{"compound": "a-HfO₂ covered by crystalline Nb₃ZrN₄, interfacial oxygen 4.5 nm⁻²", "method": "r2SCAN", "remark": "a learned potential made the glass; this method failed its lab check", "effective work function [eV]": 4.780}
{"compound": "crystalline W3AlN4 on amorphous HfO2", "method": "r2SCAN", "remark": "a learned potential made the glass; this method failed its lab check", "effective work function [eV]": 4.209}
{"compound": "a-ZrO₂ covered by largely disordered AuBa, interfacial oxygen 7 nm⁻²", "method": "r2SCAN", "remark": "a learned potential made the glass; this method failed its lab check", "effective work function [eV]": 4.301}
{"compound": "Cr3Zr on amorphous HfO2", "method": "r2SCAN", "remark": "a learned potential made the glass; this method failed a lab check: effective work function on HfO₂", "effective work function [eV]": 3.681}
{"compound": "a-HfO₂ covered by IrRu", "method": "r2SCAN", "remark": "a learned potential made the glass; this method failed a lab check: effective work function on HfO₂", "effective work function [eV]": 4.470}
{"compound": "Ni3Zn on amorphous HfSiO4", "method": "r2SCAN", "remark": "a learned potential made the glass; this method failed a lab check: effective work function on HfO₂", "effective work function [eV]": 4.354}
{"compound": "a-HfO₂ covered by largely disordered MgNi, interfacial oxygen 2 nm⁻²", "method": "r2SCAN", "remark": "a learned potential made the glass; this method failed its lab check", "effective work function [eV]": 3.727}
{"compound": "a-HfO₂ covered by crystalline Ag₃Au", "method": "r2SCAN", "remark": "a learned potential made the glass; this method failed its lab check", "effective work function [eV]": 4.662}
{"compound": "Al3Hf on amorphous Al2O3", "method": "r2SCAN", "remark": "a learned potential made the glass; this method failed a lab check: effective work function on HfO₂", "effective work function [eV]": 3.638}
{"compound": "a-ZrO₂ covered by largely disordered AlZr, interfacial oxygen 7 nm⁻²", "method": "r2SCAN", "remark": "a learned potential made the glass; this method failed its lab check", "effective work function [eV]": 3.651}
{"compound": "a-Al₂O₃ covered by Tc₃Si", "method": "r2SCAN", "remark": "a learned potential made the glass; this method failed a lab check: effective work function on HfO₂", "effective work function [eV]": 4.28}